Calculated properties

Formula & Symmetry & Case & Functional & Adsorption energy of H by r2SCAN [eV] \\
\hline
gadolinium palladium oxide GdPd$_{2}$O$_{4}$ & I4$_{1}$/a & (211)-oriented surface & r2SCAN & -2.233 \\